Simulation summary

Compound  Space group  Theory  Result
KInZrS4  P21/m  r2SCAN  unit cell volume 377.4 Å³; number of atoms in the cell 14
NiCu  C2/m  MEAM (force field)  unit cell volume 90.78 Å³; number of formula units Z 4
ZrTa5C4  P3m1  PET-OMAD-S (machine-learned potential)  unit cell volume (Z = 1) 134.2 Å³
RhAg2Zn3  P4/mmm  PBEsol  unit cell volume 86.98 Å³; number of formula units Z 1
LiNi2Al4  R-3m  r2SCAN  unit cell volume (hexagonal axes, Z = 3) 283.3 Å³
CsMg2Cd2As3  P4mm  r2SCAN  unit cell volume (8 atoms) 220.0 Å³
BaCuS2  P4/mmm  r2SCAN  unit cell volume (Z = 1) 96.93 Å³; volume per atom 24.23 Å³
UCuSn  P6_3/mmc  r2SCAN  unit cell volume (6 atoms) 136.4 Å³
bismuth zinc oxyborate  Pba2  revPBE+D3  unit cell volume (Z = 4) 588.5 Å³
Mn2O(SO4)  I4_1/amd  r2SCAN+U  unit cell volume 394.9 Å³; number of atoms in the cell 32; volume per atom 12.34 Å³
Tl2ZnSiSe4  I-42m  HSEsol  unit cell volume 401.4 Å³; number of atoms in the cell 16
RuAl  P213  PET-OMat-S (machine-learned potential)  unit cell volume 112.7 Å³; number of formula units Z 4; volume per atom 14.08 Å³